crystal  symmetry  theory  magnetic moment [μB per formula unit]
Ni4O5Zn  C2/m, monoclinic  r2SCAN+U  0.00
Pd8Cu  I4/mmm  r²SCAN  0.43